At the hybrid DFT (HSE06) level, ilmenite cadmium metastannate (space group R3̄, no. 148) shows a theoretical lowest direct bandgap of 2.87 eV and a theoretical band gap in the presence of spin-orbit coupling of 2.79 eV. Experiment gives it a band gap of 3.07 eV (ilmenite). According to hybrid DFT (HSE06), PtK₄Te₂ (space group R3̄m, no. 166) has a theoretical VBM–CBM gap of 2.26 eV. According to r2SCAN+rVV10, PdSCl (space group C2/m, no. 12) has a formation energy per atom of -0.54 eV atom⁻¹. According to DFT (LDA), plutonium trichloride (space group P6₃/m, no. 176) has a TDDFT absorption depth at 30.4 nm of 37.3 nm, a TDDFT absorption depth at 58.4 nm of 10.6 nm, a reflectivity at 30.4 nm (TDDFT) of 0.63 %, a reflectivity at 58.4 nm (TDDFT) of 7.0 % and an attenuation length at λ = 30.4 nm normalized to its value at λ = 58.4 nm of 3.5. According to DFT-PBEsol, ZrSiC2 (space group P3m1) (remark: doubtful) has an electron effective mass of 0.23 mₑ. According to DFT (r2SCAN), LaNaCs₂As₂ (space group Ibam, no. 72) has an energy relative to the most stable decomposition products of 1 meV/atom. At the r2SCAN+rVV10 level, ordered AuI₀.₅Br₀.₅ (space group P4̄2₁m, no. 113) shows a ρ of 8.46 g/cm3, an energy relative to the most stable decomposition products of 7 meV/atom and a cohesive energy per atom of 2.71 eV atom⁻¹. At the r2SCAN+U level, MnZnCa₃O₆ (space group R3̄c, no. 167) shows a ρ of 4.40 g/cm3 and an energy relative to the most stable decomposition products of -4 meV/atom. At the hybrid DFT (HSE06) level, W₂Tl₂O₇ (space group Amm2, no. 38) shows a theoretical VBM–CBM gap of 1.26 eV. At the PET-OMAD-S (machine-learned potential) level, NbHfC₂ (space group P4/mmm, no. 123) shows a volume per atom of 11.6 Å3/atom. According to r2SCAN+rVV10, La3Pt2 (space group Pm-3m) has a net magnetic moment μ of 0.00 μB per atom. According to HSE (33% exact exchange) defect energies in mass action, GaSb–GaAs alloy (20% GaAs) doped with Zn to 10^19.18 cm⁻³, grown at 550 °C, anion share 0.5 and a hydrogen partial pressure of 10^−1 bar, with a post-growth anneal at 450 °C has a log10 p (cm^-3) of 19.18, a common logarithm of the compensating charge per cubic centimetre of 12.4 and a chemical-potential supersaturation of -0.453 eV. According to DFT (r2SCAN), WTiLi₂O₆ (space group R3, no. 146) has a ρ of 5.41 g/cm3, an energy relative to the most stable decomposition products of 21 meV/atom and a cohesive energy per atom of 5.96 eV atom⁻¹. According to DFT (r2SCAN), BaScO₃H (space group Pmc2₁, no. 26) has an electronic dielectric permittivity εel (r2SCAN meta-GGA) of 3.98. According to EAM (force field), Cu₂TaZr (space group P6̄m2, no. 187) (remark: doubtful: it relaxed to a cell whose proportions differ from the given one's by over 8%) has a C11 of 51.22 GPa, a C12 of 189.9 GPa, a C13 of 60.09 GPa, a C33 of 182.0 GPa and a C44 of 34.32 GPa. According to r2SCAN+rVV10, Y₃NaSiS₇ (space group P6₃, no. 173) has a formation energy per atom of -1.89 eV atom⁻¹. According to r2SCAN+U+V (U and V by linear response), HgAgCs₂Cl₆ (space group I4/mmm, no. 139) (element: Ag) has a largest atomic magnetic moment from r²SCAN+U+V of 0.27 μ_B. According to PBEsol+DMFT at 600 K, Y2CoN3 (space group Immm) (double counting: following, kelvin: 600) has a magnetic-ion character at the poorer band edge in DMFT, set to 0 if gapless or if a wide band determines the gap of 0.0 %. At the DFT-PBE level, a neutral O monovacancy in perovskite barium tin oxide (40 atoms/cell) shows a theoretical electronic gap between occupied and empty levels of 0.182 eV. At the r2SCAN+rVV10 level, dolomite-type CaSnB₂O₆ shows a lowest optic-mode frequency ω_opt,min of 169 cm⁻¹, a highest zone-centre phonon wavenumber with the longitudinal-optical (LO) correction of 1401 cm⁻¹ and a total width of the hyperbolic bands of 341 cm⁻¹. According to DFT (r2SCAN), Fe₂CuO₂F₄ (space group P4₂/mnm, no. 136) has a maximum altermagnetic spin splitting of 0.45 eV, an average altermagnetic (AM) splitting of opposite-spin bands of 0.058 eV and an energy by which the lowest altermagnetic ordering is favored over its best non-AM competitor of 19.7 meV per magnetic atom. At the anisotropic Eliashberg theory in PBEsol level, half-Heusler MgNiSb (space group F-43m) shows a Tc (aniso. Eliashberg) of 0.0 K. According to DFT-PBEsol, ordered Ba₀.₅Sr₀.₅ (space group Pm3̄m, no. 221) has a full-QHA αV/3 at room temperature (PBEsol) of 25.0 ppm/°C and a PBEsol percentage of the other modes' thermal expansion cancelled at room temperature by phonons that stiffen on expansion of 0.0 %. According to DFT (r2SCAN), LiSbS₂ (space group Fd3̄m, no. 227) has a ρ of 3.91 g/cm3 and a cohesive energy per atom of 3.23 eV atom⁻¹.